First-principles data

## rhombohedral intermetallic LaCuGaAl (R3m, rhombohedral)
r2SCAN results
remark: metallic, and in good metals electrons carry most of the heat
K/G: 1.59
compressional wave velocity: 4.83 km/s
transverse sound velocity: 2.83 km/s
average sound speed v_avg: 3.13 km/s
θ_Debye: 337 K
κL,min: 0.76 W m-1 K-1

## double perovskite LiNd₂IrO₆
r2SCAN results
K/G: 2.18
compressional wave velocity: 4.96 km/s
transverse sound velocity: 2.65 km/s
average sound speed v_avg: 2.96 km/s
θ_Debye: 384 K
κL,min: 1.1 W m-1 K-1

## C14H12O8S4 (P-1)
r2SCAN+rVV10 results
K/G: 1.89
compressional wave velocity: 3.62 km/s
transverse sound velocity: 2.02 km/s
average sound speed v_avg: 2.25 km/s
θ_Debye: 302 K
κL,min: 0.87 W m-1 K-1

## orthorhombic iron boride Fe₅B₆ (Cmmm, orthorhombic)
r2SCAN results
remark: metallic, and in good metals electrons carry most of the heat
K/G: 1.46
compressional wave velocity: 8.29 km/s
transverse sound velocity: 4.96 km/s
average sound speed v_avg: 5.49 km/s
θ_Debye: 822 K
κL,min: 2.6 W m-1 K-1

## La3Zn4Si4 (Immm)
r2SCAN results
remark: metallic, and in good metals electrons carry most of the heat
K/G: 1.41
compressional wave velocity: 5.37 km/s
transverse sound velocity: 3.24 km/s
average sound speed v_avg: 3.59 km/s
θ_Debye: 390 K
κL,min: 0.88 W m-1 K-1

## CuCr3(PO4)4 (Pm)
r2SCAN+U results
K/G: 1.27
compressional wave velocity: 6.65 km/s
transverse sound velocity: 4.12 km/s
average sound speed v_avg: 4.55 km/s
θ_Debye: 615 K
κL,min: 1.7 W m-1 K-1

## orthorhombic intermetallic YPdPtAu (Pmmm, orthorhombic)
r2SCAN results
remark: metallic, and in good metals electrons carry most of the heat
K/G: 2.83
compressional wave velocity: 4.03 km/s
transverse sound velocity: 1.98 km/s
average sound speed v_avg: 2.22 km/s
θ_Debye: 253 K
κL,min: 0.65 W m-1 K-1

## Ba3Mn2HfO9 (P63/mmc)
r2SCAN+U results
K/G: 1.65
compressional wave velocity: 6.14 km/s
transverse sound velocity: 3.55 km/s
average sound speed v_avg: 3.95 km/s
θ_Debye: 496 K
κL,min: 1.3 W m-1 K-1

## tetragonal intermetallic Mg₃NbPt₄ (P4/mmm, tetragonal)
r2SCAN results
remark: metallic, and in good metals electrons carry most of the heat
K/G: 2.07
compressional wave velocity: 4.51 km/s
transverse sound velocity: 2.45 km/s
average sound speed v_avg: 2.73 km/s
θ_Debye: 325 K
κL,min: 0.84 W m-1 K-1

## triclinic strontium indium rhenium nitride Sr₂InReN₄ (P-1, triclinic)
r2SCAN results
K/G: 1.92
compressional wave velocity: 4.13 km/s
transverse sound velocity: 2.29 km/s
average sound speed v_avg: 2.55 km/s
θ_Debye: 288 K
κL,min: 0.70 W m-1 K-1

## trigonal silver iron indium oxide Ag₂FeInO₄ (P-3m1, trigonal)
r2SCAN+U results
K/G: 3.97
compressional wave velocity: 5.15 km/s
transverse sound velocity: 2.24 km/s
average sound speed v_avg: 2.53 km/s
θ_Debye: 315 K
κL,min: 0.94 W m-1 K-1

## orthorhombic yttrium scandium nitride YSc₂N₃ (Immm, orthorhombic)
r2SCAN results
K/G: 1.32
compressional wave velocity: 8.93 km/s
transverse sound velocity: 5.48 km/s
average sound speed v_avg: 6.05 km/s
θ_Debye: 776 K
κL,min: 2.1 W m-1 K-1

## hexagonal intermetallic Pd₃Au₃Zn₂ (P-62m, hexagonal)
r2SCAN results
remark: metallic, and in good metals electrons carry most of the heat
K/G: 3.59
compressional wave velocity: 3.90 km/s
transverse sound velocity: 1.76 km/s
average sound speed v_avg: 1.98 km/s
θ_Debye: 236 K
κL,min: 0.66 W m-1 K-1

## tetragonal intermetallic NiPdZn₆ (P4/mmm, tetragonal)
r2SCAN results
remark: metallic, and in good metals electrons carry most of the heat
K/G: 3.20
compressional wave velocity: 4.64 km/s
transverse sound velocity: 2.18 km/s
average sound speed v_avg: 2.45 km/s
θ_Debye: 309 K
κL,min: 0.90 W m-1 K-1

## orthorhombic intermetallic SrAg₂ZnIn (Imm2, orthorhombic)
r2SCAN results
remark: metallic, and in good metals electrons carry most of the heat
K/G: 3.78
compressional wave velocity: 3.32 km/s
transverse sound velocity: 1.47 km/s
average sound speed v_avg: 1.66 km/s
θ_Debye: 173 K
κL,min: 0.43 W m-1 K-1

## tetragonal intermetallic ScCr₄Al₈ (I4/mmm, tetragonal)
r2SCAN results
remark: metallic, and in good metals electrons carry most of the heat
K/G: 1.17
compressional wave velocity: 7.44 km/s
transverse sound velocity: 4.71 km/s
average sound speed v_avg: 5.18 km/s
θ_Debye: 615 K
κL,min: 1.5 W m-1 K-1

## tetragonal intermetallic Ca₄YAu₅ (P4/mmm, tetragonal)
r2SCAN results
remark: metallic, and in good metals electrons carry most of the heat
K/G: 2.63
compressional wave velocity: 3.22 km/s
transverse sound velocity: 1.62 km/s
average sound speed v_avg: 1.82 km/s
θ_Debye: 189 K
κL,min: 0.44 W m-1 K-1

## monoclinic chromium vanadium sulfide CrV₂S₄ (C2/m, monoclinic)
r2SCAN results
K/G: 1.35
compressional wave velocity: 6.38 km/s
transverse sound velocity: 3.89 km/s
average sound speed v_avg: 4.30 km/s
θ_Debye: 504 K
κL,min: 1.2 W m-1 K-1

## monoclinic PrFeGe₂O₇ (P2₁/c, monoclinic)
r2SCAN+U results
K/G: 2.45
compressional wave velocity: 6.36 km/s
transverse sound velocity: 3.27 km/s
average sound speed v_avg: 3.66 km/s
θ_Debye: 467 K
κL,min: 1.3 W m-1 K-1

## rhombohedral cobalt oxide CoO (R-3m, rhombohedral)
r2SCAN+U results
K/G: 2.43
compressional wave velocity: 6.83 km/s
transverse sound velocity: 3.52 km/s
average sound speed v_avg: 3.94 km/s
θ_Debye: 550 K
κL,min: 1.7 W m-1 K-1
lab value: CoO (Fm-3m): transverse speed of sound = 3.32 km/s (293 K); CoO (NaCl type, Fm-3m): Debye temperature = 514 K (from elastic constants); CoO (rock salt, Fm-3m): longitudinal speed of sound = 6.595 km/s (single crystal, 303 K, Hill average from single-crystal constants, ultrasonic pulse)

## rhombohedral intermetallic Sr₃Pt₈Au (R3m, rhombohedral)
r2SCAN results
remark: metallic, and in good metals electrons carry most of the heat
K/G: 2.52
compressional wave velocity: 3.85 km/s
transverse sound velocity: 1.96 km/s
average sound speed v_avg: 2.19 km/s
θ_Debye: 244 K
κL,min: 0.60 W m-1 K-1

## CaAlO(BO3) (Ccc2)
r2SCAN results
K/G: 3.17
compressional wave velocity: 7.16 km/s
transverse sound velocity: 3.38 km/s
average sound speed v_avg: 3.80 km/s
θ_Debye: 482 K
κL,min: 1.4 W m-1 K-1

## monoclinic Pb₂(SeO₄)F₂ (C2/c, monoclinic)
r2SCAN results
K/G: 3.66
compressional wave velocity: 3.48 km/s
transverse sound velocity: 1.56 km/s
average sound speed v_avg: 1.76 km/s
θ_Debye: 212 K
κL,min: 0.60 W m-1 K-1

## rhombohedral sodium cerium bromide Na₂CeBr₆ (R-3, rhombohedral)
r2SCAN+rVV10 results
K/G: 1.91
compressional wave velocity: 2.39 km/s
transverse sound velocity: 1.33 km/s
average sound speed v_avg: 1.48 km/s
θ_Debye: 139 K
κL,min: 0.28 W m-1 K-1

## LaRu4B4 (P42/n)
r2SCAN results
remark: metallic, and in good metals electrons carry most of the heat
K/G: 2.25
compressional wave velocity: 6.63 km/s
transverse sound velocity: 3.50 km/s
average sound speed v_avg: 3.91 km/s
θ_Debye: 500 K
κL,min: 1.4 W m-1 K-1

## hexagonal intermetallic HfPtGa (P-62m, hexagonal)
r2SCAN results
remark: metallic, and in good metals electrons carry most of the heat
K/G: 2.13
compressional wave velocity: 4.52 km/s
transverse sound velocity: 2.43 km/s
average sound speed v_avg: 2.71 km/s
θ_Debye: 312 K
κL,min: 0.78 W m-1 K-1

## tetragonal palladium platinum silver boride Pd₂PtAgB (P4/mmm, tetragonal)
r2SCAN results
remark: metallic, and in good metals electrons carry most of the heat
K/G: 3.19
compressional wave velocity: 4.52 km/s
transverse sound velocity: 2.13 km/s
average sound speed v_avg: 2.39 km/s
θ_Debye: 292 K
κL,min: 0.82 W m-1 K-1

## trigonal intermetallic ScRh₃Zn₂ (P-3m1, trigonal)
r2SCAN results
remark: metallic, and in good metals electrons carry most of the heat
K/G: 2.47
compressional wave velocity: 5.38 km/s
transverse sound velocity: 2.76 km/s
average sound speed v_avg: 3.09 km/s
θ_Debye: 380 K
κL,min: 1.0 W m-1 K-1

## InCrS2 (Cm)
r2SCAN results
K/G: 1.42
compressional wave velocity: 3.45 km/s
transverse sound velocity: 2.08 km/s
average sound speed v_avg: 2.30 km/s
θ_Debye: 245 K
κL,min: 0.54 W m-1 K-1

## tetragonal intermetallic Y₄ZrZn₅ (P4/mmm, tetragonal)
r2SCAN results
remark: metallic, and in good metals electrons carry most of the heat
K/G: 1.84
compressional wave velocity: 4.58 km/s
transverse sound velocity: 2.57 km/s
average sound speed v_avg: 2.86 km/s
θ_Debye: 305 K
κL,min: 0.69 W m-1 K-1

## Y3Zr3Rh9Si2 (P-62m)
r2SCAN results
remark: metallic, and in good metals electrons carry most of the heat
K/G: 2.35
compressional wave velocity: 5.47 km/s
transverse sound velocity: 2.85 km/s
average sound speed v_avg: 3.19 km/s
θ_Debye: 367 K
κL,min: 0.93 W m-1 K-1

## orthorhombic barium strontium copper oxide BaSrCuO₃ (Imm2, orthorhombic)
r2SCAN results
K/G: 2.02
compressional wave velocity: 5.26 km/s
transverse sound velocity: 2.87 km/s
average sound speed v_avg: 3.20 km/s
θ_Debye: 380 K
κL,min: 0.97 W m-1 K-1